Simulation summary

Task: estimate the PET-OMat-S (machine-learned potential) result for Au7Cu in Fm-3m.
Answer: volume of the conventional unit cell (32 atoms) 553.2 Å³

Q: What does DFT (r2SCAN) give for KBaPdAs in Pnma, #62?
A: The unit-cell volume (16 atoms) is 451.0 Å³.

Q: What does DFT (r2SCAN) give for Zn₄BeS₅ in I4̄, #82?
A: The volume of the conventional unit cell is 369.2 Å³, the number of formula units Z is 2 and the volume per atom is 18.46 Å³.

Q: What does DFT (r2SCAN) give for K2Mn3CuP3 in Ama2?
A: The conventional cell volume is 714.6 Å³ and the number of formula units Z is 4.

Task: estimate the DFT (r2SCAN) result for CsLiWO₄ in Cc, #9.
Answer: volume of the unit cell (28 atoms) 575.7 Å³

Task: estimate the r²SCAN+D3(BJ)-ATM result for Ti₃InAl₂ in P4/mmm, #123.
Answer: unit cell volume 100.8 Å³ and number of formula units Z 1

Task: estimate the r²SCAN+rVV10 result for SnSe in Cmc2₁, #36.
Answer: conventional cell volume (8 atoms) 217.9 Å³

Task: estimate the DFT (LDA) result for Cd₂ZnS₃ in Imm2, #44.
Answer: volume of the conventional unit cell 268.0 Å³ and number of atoms in the cell 12